monoclinic Al3Ga3S6Te2Se (space group Cm)
functional: optB86b-vdW
remark: doubtful: it includes the strain energy of another functional's geometry
mixing enthalpy with respect to Cm AlGaS2Se and Cm AlGaS2Te: 1.361 meV per atom